Simulation summary

Formula	Symmetry	Case	Theory	Softest optical mode frequency at q = 0 (negative if unstable) [1/cm]
GeBi2Te4	R-3m, no. 166	uniaxially strained by -1.5% along [0001], zero transverse strain	r2SCAN+rVV10	31.15